Computed values

- Ta2Fe3Ga (P63/mmc, #194), (0001) surface plane, slab: large: learned potential, on a structure that it relaxed and DFT didn't MLIP adsorption energy of H (MLIP-relaxed structure, no DFT relaxation) -0.76 eV, adsorption energy of CH3 predicted by a machine-learned interatomic potential on its own optimized structure, with no DFT optimization -0.08 eV, MLIP adsorption energy of H relative to that of CH3 (MLIP-relaxed structure, no DFT relaxation) -0.68 eV